First-principles data

[r2SCAN+rVV10] Sr8P5Se in #82: interband ε2 (3 eV) = 9.8, interband ε2 (5 eV) = 7.7
[DFT (r2SCAN)] La2HfRh4Ge3 in P-4m2: shear modulus = 45.7 GPa, Young's modulus = 123 GPa, Poisson ratio = 0.35, density = 9.39 g/cm³, hydrostatic bulk modulus = 137 GPa, universal anisotropy index = 0.20
[DFT (r2SCAN)] RhRaLiF6 in #149: mean electron effective mass = 11.00 electron masses
[r2SCAN+U+rVV10] CrBiRbI6 in #5: energy above hull = 53 meV/atom, density = 4.64 g/cm³, formation energy with spin-orbit coupling = -0.714 eV/atom
[DFT (r2SCAN)] OsNdH5 in #63: distance to the next valence band = 0.04 eV
[PBE0] m-ZrO2, Si_Zr-Nb_Zr associate: transition level above valence band (+2/+1) = 0.98 eV, transition level above valence band (+1/0) = 4.44 eV, transition level above valence band (0/-1) = 4.81 eV
[DFT (r2SCAN)] RuLa3Ba in #38: plasma frequency = 1.89 eV, rms Fermi velocity = 2.60 ×10⁵ m/s, resistivity times mean free path = 39.5 ×10⁻¹⁶ Ω m², lowest plasma frequency = 1.76 eV, highest plasma frequency = 2.06 eV, resistivity times mean free path along best axis = 33.3 ×10⁻¹⁶ Ω m²
[DFT (r2SCAN)] ZnCd2Mg2S5 in #44: lowest optical phonon at the zone centre (negative if imaginary) = 44.68 cm⁻¹, mean lattice thermal conductivity at 300 K = 9.044 W/(m K), mean lattice thermal conductivity at 300 K with a single isotope of each element = 9.328 W/(m K)